First-principles data

With r²SCAN, we obtain for Nb4Ni4Si7 in I4/mmm a small-sphere absorption in water over the 400–700 nm range of 14 μm²/μm³ and a small-sphere absorption in water over the 700–1350 nm range of 4.9 μm²/μm³. Calculations on Ba2CuWO6 in I4/mmm with r²SCAN yield a K/μ of 2.00, a longitudinal sound velocity of 5.31 km/s, a transverse speed of sound of 2.91 km/s, a mean acoustic wave velocity of 3.24 km/s, a Debye characteristic temperature of 405 K and a κ_ph,min of 1.1 W/m-K. Calculations on a (100) film of Ba2As (t ≈ 10 Å, outermost Ba atoms replaced with Sr) with HSE06 yield a calculated E_g of 0.00 eV. Calculations on amorphous B60Li25Si15 oxide with r2SCAN+rVV10 (remark: a learned potential made the glass) yield an isochoric specific heat capacity from harmonic phonons at 100 K of 0.340 J g⁻¹ K⁻¹, an isochoric specific heat capacity from harmonic phonons at 150 K of 0.527 J g⁻¹ K⁻¹, an isochoric specific heat capacity from harmonic phonons at 200 K of 0.692 J g⁻¹ K⁻¹, an isochoric specific heat capacity from harmonic phonons at 250 K of 0.834 J g⁻¹ K⁻¹, an isochoric specific heat capacity from harmonic phonons at 300 K of 0.956 J g⁻¹ K⁻¹ and an isochoric specific heat capacity from harmonic phonons at 400 K of 1.15 J g⁻¹ K⁻¹. Calculations on La6Co2Pt in P-31m with r2SCAN+rVV10 yield an Im ε_inter at ħω = 0.5 eV of 62, an Im ε_inter at ħω = 0.75 eV of 43, an Im ε_inter at ħω = 1 eV of 39, an Im ε_inter at ħω = 1.25 eV of 34, an Im ε_inter at ħω = 1.5 eV of 24 and an Im ε_inter at ħω = 2 eV of 14. With PBEsol with spin–orbit coupling, we obtain for CdI2-type TiTe2 a resistivity temperature coefficient α at 300 K of 0.36 % per K, a resistivity ρ at T = 77 K of 7.8 micro-ohm cm, a current-weighted average electron MFP ⟨ℓ⟩ at 300 K of 5.1 nm, a transport relaxation time τ_tr (Drude model, 300 K) of 9.4 fs, an electronic thermal conductivity from the Wiedemann–Franz law at 300 K of 15 W/m-K and a free-carrier plasma frequency of 3.3 eV. With TASK, we obtain for BaCuGa3 in I4mm (+1.6% biaxial strain in the (001) plane) a density of electronic states g(E) within roughly 0.2 eV on either side of the Fermi level of 0.369 states/eV per atom. Calculations on a Te-site vacancy (V_Te) in Sr3Te2S in I4/mmm (in the growth regime where the defect forms most readily) with r2SCAN+rVV10 with HSE06 band edges (remark: further charges may be stable) yield an energy of formation for net charge +2 with the electron chemical potential at the VBM of -2.59 eV, an energy of formation for net charge +1 with the electron chemical potential at the VBM of -1.67 eV and an energy of formation for net charge 0 with the electron chemical potential at the VBM of 0.38 eV. Calculations on ZrWMoO8 in R3 with r²SCAN yield a Zr 4d electron count per atom (filled states) of 1.6, a centroid of the occupied Zr 4d PDOS (E_VBM = 0) of -3.24 eV, a W 5d electron count per atom (filled states) of 3.1, a centroid of the occupied W 5d PDOS (E_VBM = 0) of -3.77 eV, a Mo 4d electron count per atom (filled states) of 3.3 and a centroid of the occupied Mo 4d PDOS (E_VBM = 0) of -3.87 eV. With r²SCAN, we obtain for LaCoAl4Si2 in P4/mmm a ΔH_f of -0.49 eV per atom. Calculations on CrSI in Pmmn with r2SCAN+rVV10 yield a S quadrupolar coupling constant C_Q (absolute value) of 3.12 MHz, a highest pure quadrupole resonance frequency of sulfur of 1.65 MHz, a main component V_zz of the EFG tensor at I of -33.4 ×10²¹ V/m², a quadrupole asymmetry parameter for iodine of 0.01, an I quadrupolar coupling constant C_Q (absolute value) of 556 MHz and a highest pure quadrupole resonance frequency of iodine of 167 MHz. With r2SCAN with hybrid band edges, we obtain for Si0.9B0.1O0.43N1.01 on a 4H-SiC substrate (remark: a learned potential made the glass; this method failed a lab check: barrier for electrons) a conduction-band offset ΔE_c (Si0.9B0.1O0.43N1.01 relative to 4H-SiC) of 2.135 eV. With r2SCAN+rVV10, we obtain for C12H10Br2FeN2O6 in P21/c a calculated E_g of 0.90 eV. Calculations on GeIBr in C2/m with rVV10 yield a wavenumber of the lowest-lying optical phonon at the Brillouin zone centre (negative if imaginary) of 44.29 cm^-1. With r²SCAN, we obtain for RbAgAu2Se2 in C2/m (on the lattice of CsAgAu2Se2) a wavenumber of the lowest-lying optical phonon at the Brillouin zone centre (negative if imaginary) of 33.16 cm^-1, a mean electronic dielectric constant ε_∞ of 4.992 and a directionally averaged long-wavelength refractive index of 2.234. Calculations on Tl2PaSbO6 in Fm-3m with r²SCAN yield an energy above hull (E_hull) of 32 meV per atom, an energy of cohesion of 5.15 eV per atom, a mass density of 9.61 g/cc and a DFT+SOC formation energy of -2.111 eV per atom. Calculations on CuHfSnO5 in P21 with r2SCAN+rVV10 yield a mass density of 7.81 g/cc, a formation energy ΔE_cp relative to the most competing phases of 77 meV per atom and an energy of cohesion of 5.87 eV per atom. With r²SCAN, we obtain for CaLa3Rh in Pm-3m (remark: metallic, and in good metals electrons carry most of the heat) a K/μ of 3.27, a longitudinal sound velocity of 3.25 km/s, a transverse speed of sound of 1.51 km/s, a mean acoustic wave velocity of 1.71 km/s, a Debye characteristic temperature of 152 K and a κ_ph,min of 0.31 W/m-K. With r²SCAN, we obtain for Ti2Co in Cmcm a R(450 nm) of 53 %, a R(550 nm) of 54 %, a R(633 nm) of 57 % and a R(650 nm) of 57 %. With HSE06, we obtain for Sr3ZnIn2 in P4/mmm a ΔH_f of -0.35 eV per atom. Calculations on largely disordered HfNi on amorphous ZrO2 with 4.5 O/nm² between them with r²SCAN (remark: a learned potential made the glass; this method failed its lab check) yield an effective gate work function φ_m,eff of 3.568 eV. Calculations on Li2CrF4 in C2/m with HSE06 yield a cell volume per atom of 11.5 Å3/atom. With r2SCAN+rVV10, from the optical spectrum, we obtain for In3Se4 in R-3m a plasma frequency of the conduction electrons of 3.38 eV. With r²SCAN, we obtain for Pt3Ga4 in C2/m a worst-axis resistivity scaling figure of merit ρ_0 × λ of 24.0 ×10⁻¹⁶ Ω m². With HSE06, we obtain for a Sb-on-Te substitution (Sb_Te) (site 1 of 2) in MgCu2SiSTe3 in Cm (site fraction 1/12) a calculated width of the largest electronic gap close to E_F of 1.464 eV and a calculated HOMO-LUMO gap of 0.000 eV. Calculations on KAlCr2O8 in P-3m1 with r²SCAN yield a ΔH_f of -2.22 eV per atom. Calculations on electrons in Li2CeN2 in P-3m1 with HSE06 with spin–orbit coupling (remark: The electrons are so heavy that they may hop rather than move in bands, which the calculation assumes) yield a thermoelectric power at 600 K and a carrier density of 1e+18 cm⁻³ of -878 uV/K, a thermoelectric power at 600 K and a carrier density of 1e+19 cm⁻³ of -679 uV/K, a thermoelectric power at 600 K and a carrier density of 1e+20 cm⁻³ of -481 uV/K and a thermoelectric power at 600 K and a carrier density of 1e+21 cm⁻³ of -283 uV/K. With r²SCAN, we obtain for Al2GeO4(OH)2 in C2/c a ΔH_f of -2.31 eV per atom. With r²SCAN, we obtain for Y2FeIn8 in P4/mmm a density of states at the Fermi level of 0.35 per eV per atom. With evGW@r2SCAN, we obtain for ScGaAlN3 in Imm2 (at 7.5 GPa) a calculated lowest direct band-gap energy E_dir of 4.061 eV. With r²SCAN, we obtain for BaSrCa2Zn in P4/mmm a J_s of 0.014 T and a spin polarisation P(E_F) of 31 %. Calculations on Cs4NpO5 in I4/m with r2SCAN+rVV10 shifted to the HSE06 gap yield a zero-frequency electronic refractive index of 1.82, a high-frequency dielectric constant ε_∞ of 3.30, a 589 nm refractive index of 1.85, an optical anisotropy Δn in the long-wavelength limit of 0.047, a birefringence at 589 nm of 0.047 and a V-number of 33.